Calculated properties

Fe3CoPt4Ni6 (space group #6) by DFT-r2SCAN (remark: another spin order may be lower) -> total magnetic moment per formula unit 16.38 μ_B
Cs2KV2F7 (space group #139) by r2SCAN+U -> total magnetic moment per formula unit 0.00 μ_B
MnFe2Ge (space group #123) by DFT-r2SCAN -> total magnetic moment per formula unit 7.42 μ_B
BeGeN2 (space group Pna21) by r2SCAN+rVV10 -> total magnetic moment per formula unit 0.00 μ_B
lithium hexahydridoplatinate(IV) (space group #225) by DFT-r2SCAN -> total magnetic moment per formula unit 0.00 μ_B
Ti4TaN4 (space group I4/m) by DFT-r2SCAN -> total magnetic moment per formula unit 0.00 μ_B
Si2O3(SO4) (space group #5) by r2SCAN0 -> total magnetic moment per formula unit 0.00 μ_B
TaNbSe (space group #129) by vdW-DF-cx -> total magnetic moment per formula unit 0.00 μ_B
SmPt2Zn3 (space group #191) by DFT-r2SCAN (remark: 4f moments left out) -> total magnetic moment per formula unit 0.00 μ_B
Yb2Eu2Bi2O (space group #139) by rMS-RPBEl (remark: 4f moments left out; another spin order may be lower) -> total magnetic moment per formula unit 13.99 μ_B
Co2MnSiO6 (space group #33) by r2SCAN+U -> total magnetic moment per formula unit 0.00 μ_B
Zr3VBeB7 (space group #156) by DFT-r2SCAN -> total magnetic moment per formula unit 0.00 μ_B
Cr2CdBi (space group Fmmm) by DFT-PBE -> total magnetic moment per formula unit 0.19 μ_B
AgHgOF (space group #63) by r2SCAN+rVV10 -> total magnetic moment per formula unit 0.00 μ_B
K2CrAs2O8 (space group #32) by PBE+U (remark: another spin order may be lower) -> total magnetic moment per formula unit 2.00 μ_B
Li2CrBr5 (space group #8) by DFT-HSE06 -> total magnetic moment per formula unit 0.00 μ_B
MoMnP2 (space group #164) by DFT-r2SCAN (remark: another spin order may be lower) -> total magnetic moment per formula unit 2.16 μ_B
H3IO2 (space group P1) by r2SCAN+D4 -> total magnetic moment per formula unit 0.00 μ_B
Li3Al2 (space group #166) by rev-vdW-DF2 -> total magnetic moment per formula unit 0.00 μ_B
Zr2CuGe4 (space group #63) by DFT-r2SCAN -> total magnetic moment per formula unit 0.00 μ_B
BaCr2Te4 (space group #11) by DFT-r2SCAN (remark: the magnetic order is undecided) -> total magnetic moment per formula unit 6.00 μ_B
Ba3H5I (space group #63) by DFT-r2SCAN -> total magnetic moment per formula unit 0.00 μ_B
ScGe3N5 (space group P63/m) by DFT-r2SCAN -> total magnetic moment per formula unit 0.00 μ_B
YAcS3 (space group #62) by r2SCAN+rVV10 -> total magnetic moment per formula unit 0.00 μ_B